{"compound": "SnCo₂Y₂C", "space_group": "Immm", "method": "r2SCAN", "mass density [g/cm³]": 6.52, "energy of cohesion [eV per atom]": 5.15, "electronic DOS g(EF) [per eV per atom]": 0.62}